Computed values

r2SCAN gives Pt$_2$BaGe (Pmmn) a unscreened plasma energy of free electrons of 3.86 eV, a least unscreened plasma energy over polarisations of 1.45 eV, a lowest plasmon of 11.29 eV, a plasmonic quality −ε1/ε2 at 633 nm of 0.21 and a sunlight absorbed by an opaque piece of 48 %.